{"formula": "TeSe₂O₆", "sg": "R3", "xc": "r2SCAN+rVV10", "mean net atomic charge of Te from Bader analysis [e]": 2.55, "mean net atomic charge of Se from Bader analysis [e]": 2.08, "mean net atomic charge of O from Bader analysis [e]": -1.12}
{"formula": "Zn₂Ge₂As₃P", "sg": "C2", "xc": "r2SCAN", "maximum Pockels coefficient r_max [pm/V]": 4.26, "max. electro-optic FOM (n³r) [pm/V]": 192, "largest n³r divided by the dielectric constant along the field [pm/V]": 13.4}
{"formula": "Mn₂P", "sg": "P4/nmm", "xc": "r2SCAN", "remark": "not the ground state", "magnetization M [Bohr magnetons per atom]": 1.71}
{"formula": "NZP-type SrTi₄P₆O₂₄", "xc": "r2SCAN", "ε_inf": 3.56, "ionic dielectric constant ε_ion": 12.5, "optical index n": 1.89, "linear birefringence": 0.007, "R (below Eg)": 0.094, "electronic polarizability αe [Å³ per formula unit]": 49.9}